Computed values

Crystal & Symmetry & System & Method & Remark & Result \\
\hline
LaScPd2 & P4/mmm & - & DFT (r2SCAN) & - & absorptive part of the interband relative permittivity at 0.5 eV 43; absorptive part of the interband relative permittivity at 0.75 eV 22; absorptive part of the interband relative permittivity at 1 eV 15; absorptive part of the interband relative permittivity at 1.25 eV 18; absorptive part of the interband relative permittivity at 1.5 eV 18; absorptive part of the interband relative permittivity at 2 eV 14 \\
Ga3O3N & R-3m & - & Boltzmann equation in r2SCAN & - & ratio of coherence conductivity κ$_{c}$ to total lattice thermal conductivity κ$_{L}$ at 300 K (BTE with the r2SCAN functional) 3.24 %; max-to-min anisotropy ratio of the phonon thermal conductivity at 300 K from r²SCAN BTE calculations 1.04; lattice thermal conductivity along the least conductive direction at 300 K (BTE, r2SCAN) 15.08 W/m-K; mean fractional phonon linewidth at T = 300 K from r²SCAN Boltzmann transport calculations 1.96 %; lattice thermal conductivity (κ$_{xx}$ + κ$_{yy}$ + κ$_{zz}$)/3 at 300 K in r2SCAN 15.26 W/m-K \\
TaNbFe2Ni4 & P4/mmm & 1 + 1 superlattice & OFR2 & - & DOS near E$_{F}$ (about ±0.4 eV) 0.632 states/eV per atom; spin polarization P close to the Fermi level -61.68 %; largest local magnetic moment (spin contribution) 1.057 Bohr magnetons \\
Mg$_{2}$ScAu$_{2}$Ga$_{2}$ & R$\bar{3}$m, No. 166 & - & DFT (r2SCAN) & - & lattice constant a 4.441 Å; c 22.77 Å; crystal density 8.029 g/cm³; average nearest-neighbour interatomic distance 2.703 Å \\
TaRuRhZn & F-43m & - & DFT (r2SCAN) & - & absorptive part of the interband relative permittivity at 3 eV 22; absorptive part of the interband relative permittivity at 5 eV 13 \\
Tl$_{2}$AcPu$_{3}$O$_{12}$ & R$\bar{3}$m, No. 166 & - & DFT (r2SCAN) & - & root mean square atomic displacement (Tl, ∥ c, 298 K) 0.126 Å; u$_{rms}$ of Tl perpendicular to c at 298 K 0.193 Å; root mean square atomic displacement (Ac, ∥ c, 298 K) 0.080 Å; u$_{rms}$ of Ac perpendicular to c at 298 K 0.108 Å; root mean square atomic displacement (Pu, ∥ c, 298 K) 0.085 Å; u$_{rms}$ of Pu perpendicular to c at 298 K 0.081 Å \\
P$_{2}$SSe$_{2}$ & R$\bar{3}$m, No. 166 & - & rVV10 & - & C33 48.14 GPa; C44 16.42 GPa; Poisson's ratio ν$_{H}$ in the Hill approximation 0.236 \\
AgCuGa$_{2}$O$_{4}$ & P$\bar{6}$m2, No. 187 & magnesium atom occupying a copper lattice site, defect formation energy minimized over growth conditions & r2SCAN with HSE06 band edges & - & defect formation energy at the valence band maximum (q = +1) 1.52 eV; defect formation energy at the valence band maximum (q = 0) 3.10 eV \\
ScIn$_{2}$AlN$_{4}$ & R3m, No. 160 & +1% biaxial strain parallel to (0001) & GW (G0W0 from PBEsol) & - & calculated minimum vertical band gap 2.446 eV \\
SrCrO4 & I41/a & electrons & HSE06 + SOC & - & peak τ-scaled power factor σS²/τ at 300 K 11 ×10¹⁰ W/(m K² s); peak τ-scaled power factor σS²/τ at 600 K 23 ×10¹⁰ W/(m K² s); peak τ-scaled power factor σS²/τ at 900 K 28 ×10¹⁰ W/(m K² s) \\
Sr$_{3}$Ga$_{2}$Sn$_{3}$ & Cmcm, No. 63 & - & DFT (r2SCAN) & - & cell volume per atom 29 Å³ per atom \\
ZnBeS$_{2}$ & R3m, No. 160 & temp. 600 K & DFT (r2SCAN) & - & a-axis lattice thermal conductivity 12 W/m-K; lattice contribution to the b-axis thermal conductivity 12 W/m-K; lattice part of the thermal conductivity along c 9.4 W/m-K \\
Mg$_{3}$Pt & P6$_{3}$cm, No. 185 & - & DFT (r2SCAN) & - & 5d-projected local density of states at the Fermi level per eV per platinum atom 0.16 \\
La$_{6}$Sb$_{2}$As$_{3}$Se & C2/m, No. 12 & - & r2SCAN+rVV10 & - & R(450 nm) 35 %; R(550 nm) 32 %; R(633 nm) 32 %; R(650 nm) 33 % \\
film of Ru (0001) on YMg (111) & - & - & r2SCAN+rVV10 & - & work of separation 3.24 J/m²; shortest interatomic distance across the interface 2.69 Å; contact potential V$_{c}$ 2.37 eV \\
SnGe4Se5 & C2/m & +1% uniaxial strain along [100] & DFT (r2SCAN) & - & energy difference ΔE with respect to the unstrained lattice 0.482 meV atom⁻¹; uniaxial stress σ (positive in tension) 0.757 GPa \\
Mg$_{2}$ZnO$_{3}$ & I4/mmm, No. 139 & -0.5% biaxial strain parallel to (100) & MACE-MPA-0 (machine-learned potential) & - & energy difference ΔE with respect to the unstrained lattice 0.509 meV atom⁻¹; average in-plane normal stress (+ tensile, − compressive) -1.668 GPa \\
Mg$_{4}$Ag$_{2}$Zn$_{2}$Ga & P$\bar{1}$, No. 2 & - & DFT (r2SCAN) & - & 4d orbital population per Ag atom (occupied states) 9.9; DOS-weighted average of E − E$_{F}$ over occupied Ag 4d states -5.43 eV; 3d orbital population per Zn atom (occupied states) 10; DOS-weighted average of E − E$_{F}$ over occupied Zn 3d states -7.74 eV; 4s orbital population per Ga atom (occupied states) 1.6; DOS-weighted average of E − E$_{F}$ over occupied Ga 4s states -6.62 eV \\
Hf$_{4}$NiPt & I422, No. 97 & - & DFT (r2SCAN) & - & V$_{zz}$(Ni) 0.69 ×10²¹ V/m²; η of the EFG at Ni 0.00 \\
FeRuTe4 & #10 & at T = 300 K & DFT (r2SCAN) & - & a-axis lattice thermal conductivity 18 W/m-K; lattice contribution to the b-axis thermal conductivity 20 W/m-K; lattice part of the thermal conductivity along c 17 W/m-K \\
AuAl5Te8 & P-42m & - & DFT (r2SCAN) & signs depend on the cell's orientation & second-order NLO tensor element d$_{14}$ -40.9 pm/V \\
WMoSe$_{4}$ & R3m, No. 160 & at the lattice parameters of WMoS$_{4}$ & rVV10 & without LO-TO splitting & top zone-centre optical mode 351 cm-1 \\
CsLiSnBr$_{4}$Cl$_{2}$ & C2, No. 5 & - & DFT (r2SCAN) & - & m$_{e}$* 1.05 m_e \\
C16H20N4O4 & P-1 & - & r2SCAN+rVV10 & - & elastic tensor component C$_{44}$ 2.6 GPa; elastic tensor component C$_{55}$ 11.2 GPa; elastic tensor component C$_{66}$ 3.9 GPa; elastic tensor component C$_{14}$ -3.0 GPa; elastic tensor component C$_{15}$ -6.6 GPa; elastic tensor component C$_{16}$ 2.3 GPa \\